DFT results

Calculations on a (101̄0)-oriented Mg₃Y₃RhPd₂ surface (P6̄2m, no. 189) (slab thickness = 12.6 Å) with PBEsol+DMFT yield an electronic specific-heat coefficient γ of 16.722 mJ/(mol K²).

With r²SCAN+rVV10, we obtain for Pd3As2S8 (P-3m1) a vibrational contribution to the entropy at 50 K of 52 J/(mol K), a vibrational contribution to the entropy at 100 K of 134 J/(mol K), a vibrational contribution to the entropy at 200 K of 280 J/(mol K), a vibrational contribution to the entropy at 298 K of 387 J/(mol K), a vibrational contribution to the entropy at 600 K of 599 J/(mol K) and a vibrational contribution to the entropy at 1000 K of 762 J/(mol K).

Calculations on WRh₂Pt (Ama2, no. 40) with DFT (r2SCAN) yield an energy above the convex hull of 20 meV atom⁻¹, an E_coh per atom of 6.40 eV/atom, a total density of states (TDOS) at EF of 0.66 per eV per atom, a Sommerfeld constant without mass enhancement of 6.24 mJ/(mol K²), a D_calc of 16.81 g/cm³ and a formation energy per atom including spin-orbit coupling of -0.263 eV/atom.

Calculations on ZnPtF6 (R-3) with r²SCAN, harmonic, at constant volume yield a constant-volume heat capacity at 298 K (r2SCAN, harmonic approximation) of 163.2 J/(mol K).

Calculations on Sr₄MgIn₃ (R3̄m, no. 166) with DFT (r2SCAN) yield an energy above the convex hull of 29 meV atom⁻¹, an E_coh per atom of 2.44 eV/atom, a total density of states (TDOS) at EF of 0.49 per eV per atom, a Sommerfeld constant without mass enhancement of 9.28 mJ/(mol K²) and a D_calc of 4.39 g/cm³.

Calculations on MgPt₂O₆ (P3̄1m, no. 162) with DFT (r2SCAN) yield an energy above the convex hull of 91 meV atom⁻¹, an E_coh per atom of 4.35 eV/atom, a total density of states (TDOS) at EF of 0.26 per eV per atom, a Sommerfeld constant without mass enhancement of 5.49 mJ/(mol K²), a D_calc of 8.57 g/cm³ and a formation energy per atom including spin-orbit coupling of -1.032 eV/atom.

Calculations on Cu3SF2 (Imm2) with DFT (r2SCAN) yield an energy above the convex hull of 101 meV atom⁻¹, an E_coh per atom of 3.66 eV/atom, a total density of states (TDOS) at EF of 0.32 per eV per atom, a Sommerfeld constant without mass enhancement of 4.56 mJ/(mol K²) and a D_calc of 5.76 g/cm³.

With DFT (r2SCAN), we obtain for NiIr₂Pd (R3̄m, no. 166) an energy above the convex hull of 80 meV atom⁻¹, an E_coh per atom of 5.69 eV/atom, a total density of states (TDOS) at EF of 1.06 per eV per atom, a Sommerfeld constant without mass enhancement of 10.04 mJ/(mol K²), a D_calc of 16.81 g/cm³ and a formation energy per atom including spin-orbit coupling of 0.048 eV/atom.

With PBEsol+DMFT, we obtain for Pd₃Al (Pm3̄m, no. 221) an electronic specific-heat coefficient γ of 5.996 mJ/(mol K²).

Calculations on Sr₃La(CN₂)₂F₅ (Cm, no. 8) with DFT (r2SCAN) yield a vibrational contribution to the entropy at 50 K of 28 J/(mol K), a vibrational contribution to the entropy at 100 K of 102 J/(mol K), a vibrational contribution to the entropy at 200 K of 249 J/(mol K), a vibrational contribution to the entropy at 298 K of 360 J/(mol K), a vibrational contribution to the entropy at 600 K of 582 J/(mol K) and a vibrational contribution to the entropy at 1000 K of 760 J/(mol K).

Calculations on ordered Hf₀.₁₂₅Zr₀.₈₇₅ (Immm, no. 71) with r²SCAN, harmonic yield a r2SCAN first phonon gap ω_top/ω_bottom (no gap = 1) of 1, a ZPVE (r²SCAN) of 23.3 meV atom⁻¹ and a vibrational contribution to the entropy at 298 K using the r²SCAN functional of 39.5 J/(mol K).

Calculations on TaNi₂TeSe₂ (P2₁/m, no. 11) with r²SCAN+rVV10 yield an energy above the convex hull of 20 meV atom⁻¹, an E_coh per atom of 4.88 eV/atom, a total density of states (TDOS) at EF of 0.43 per eV per atom, a Sommerfeld constant without mass enhancement of 6.12 mJ/(mol K²), a D_calc of 7.68 g/cm³ and a formation energy per atom including spin-orbit coupling of -0.536 eV/atom.